DFT results

1. LaAu<sub>6</sub> in C2/c: DFT-r2SCAN states at Fermi level with spin-orbit coupling 0.37 per eV per atom
2. PdNi2S4 in I41/amd, neutral S vacancy, 28-atom cell, from the pure elements: PET-OMat-S (machine-learned potential) formation energy 1.26 eV